- tetragonal Li2CdSnTe4 (I-42m, tetragonal): HSE06+D3 unit cell volume 487.2 Å³, number of atoms in the cell 16, volume per atom 30.45 Å³
- tetragonal CuTlTe2 (P-4m2, tetragonal): rSCAN volume of the conventional unit cell (Z = 1) 125.4 Å³
- B2 ScCu (Pm-3m): r2SCAN meta-GGA conventional cell volume 33.89 Å³, number of formula units Z 1
- rhombohedral MgGaGe (R-3m, rhombohedral): r2SCAN meta-GGA volume of the unit cell (hexagonal axes) 376.7 Å³, number of formula units Z 6
- monoclinic CsCu2TcBr8 (C2/m, monoclinic): r2SCAN+rVV10 cell volume 724.3 Å³, number of formula units Z 2, volume per atom 30.18 Å³
- monoclinic Ga3AlN4 (Cm, monoclinic): r2SCAN meta-GGA unit cell volume 178.6 Å³, number of formula units Z 2
- Hf3ZrC2N2 (Cmmm): r2SCAN meta-GGA cell volume V 194.5 Å³, number of formula units Z 2
- CaBiO3 (C2/m): r2SCAN meta-GGA unit-cell volume 295.0 Å³, number of formula units Z 4
- orthorhombic OF2 (Pnma, orthorhombic): rev-vdW-DF2 (remark: doubtful: the pseudopotential, basis or grid may have caused an error) cell volume 166.7 Å³, number of atoms in the cell 12
- orthorhombic YGaN2 (Pmc21, orthorhombic): r2SCAN meta-GGA unit-cell volume 115.4 Å³, number of atoms in the cell 8
- rhombohedral Ba3PdSi (R3, rhombohedral): r2SCAN meta-GGA volume of the unit cell (hexagonal axes) 1720 Å³, number of atoms in the cell 45
- rhombohedral Na2BiNbO6 (R3, rhombohedral): r2SCAN meta-GGA unit-cell volume (hexagonal axes, Z = 3) 408.3 Å³, volume per atom 13.61 Å³
- cubic ordered ZnSe0.75S0.25 (Pm-3m, cubic): DFT (PBE) unit cell volume (8 atoms) 149.6 Å³
- orthorhombic In3BP2As2 (Cmm2, orthorhombic): PET-OMat-S (machine-learned potential) cell volume V (16 atoms) 373.7 Å³
- hexagonal LiMgBS3 (P6322, hexagonal): r2SCAN meta-GGA cell volume V (12 atoms) 196.6 Å³, volume per atom 16.38 Å³
- triclinic PtHfTeSe6 (P1, triclinic): r2SCAN meta-GGA cell volume V (36 atoms) 1035 Å³
- Tm2Zn17 (R-3m): r2SCAN meta-GGA unit cell volume (hexagonal axes) 868.1 Å³, number of formula units Z 3, volume per atom 15.23 Å³
- tetragonal In2AlGaS4 (I-42m, tetragonal): PET-MAD-S 1.6 (machine-learned potential) cell volume 369.3 Å³, number of formula units Z 2, volume per atom 23.08 Å³
- trigonal ZnGeN2 (P3m1, trigonal): RPBE unit cell volume (Z = 1) 48.91 Å³
- trigonal Hf2SnSe6 (P-3m1, trigonal): HSE06+D3 volume of the conventional unit cell 233.5 Å³, number of formula units Z 1, volume per atom 25.95 Å³
- Ba2SnP2 (Immm): DFT (PBEsol) cell volume V 275.3 Å³, number of formula units Z 2
- cubic ScPt2Zn (Fm-3m, cubic): r2SCAN meta-GGA unit cell volume 255.3 Å³, number of formula units Z 4
- tetragonal ordered Ge0.2Si0.8C (I-4, tetragonal): PET-OMat-S (machine-learned potential) unit cell volume (20 atoms) 216.0 Å³
- tetragonal Nb5Rh3 (P-4m2, tetragonal): DFT (PBE) volume of the unit cell (Z = 1) 133.1 Å³
- zinc-blende AlAs: r2SCAN meta-GGA volume of the unit cell 183.5 Å³, number of formula units Z 4
- Ga3AlPSb3 (Cm): DFT (PBE) cell volume 440.4 Å³, number of formula units Z 2
- Sr2PtHg (Amm2): r2SCAN+rVV10 unit cell volume 232.0 Å³, number of atoms in the cell 8
- cubic AlIn3P4 (P-43m, cubic): PET-OMat-S (machine-learned potential) unit cell volume 198.8 Å³, number of formula units Z 1, volume per atom 24.86 Å³
- trigonal CaLu2S3 (P-3m1, trigonal): PBEsol+U+D3(BJ)-ATM volume of the conventional unit cell 114.5 Å³, number of atoms in the cell 6
- tetragonal La2NiHfO6 (P4/mmm, tetragonal): MACE-MPA-0 (machine-learned potential) unit cell volume 131.4 Å³, number of atoms in the cell 10
- GdMn3V4O12 (Im-3): r2SCAN+U conventional cell volume (Z = 2) 412.8 Å³
- Zr2Co (I4/mcm): DFT (PBE) cell volume V (12 atoms) 221.3 Å³